DFT (r2SCAN) run on ordered BaSn₀.₅Ge₀.₅ (space group C2) finished: unit cell volume (8 atoms) = 293.0 Å³, volume per atom = 36.62 Å³